DFT results

formula; space group; functional; result
Y4N2S3; C2/m; r²SCAN; "unit cell volume 382.3 Å³; number of atoms in the cell 18; volume per atom 21.24 Å³"
Nb2TaSrO6; Amm2; PET-MAD-S 1.6 (machine-learned potential); unit cell volume (20 atoms) 254.2 Å³